Simulation summary

B1 tantalum monocarbide, under biaxial strain of -0.8% in the (110) plane | HSE03+SOC | theoretical electronic band gap: 0.0 eV
NaCrSi2O6 (space group C2/c) | HSE06 | theoretical electronic band gap: 4.8 eV